{"compound": "tetragonal VO2 (vanadium dioxide)", "space_group": "P4/nmm, No. 129", "method": "r²SCAN+U", "calculated direct gap Eg^dir [eV]": 2.27}
{"compound": "tetragonal As3O2Sc4Sr2", "space_group": "I4/mmm, No. 139", "method": "r²SCAN", "remark": "metallic, and in good metals electrons carry most of the heat", "Pugh ratio (K/G)": 1.54, "longitudinal elastic wave velocity (vl) [km/s]": 5.64, "speed of sound (transverse waves) [km/s]": 3.33, "Debye velocity [km/s]": 3.69, "characteristic Debye temperature Θ [K]": 405, "minimal lattice thermal conductivity (k_min) [W/(m K)]": 0.93}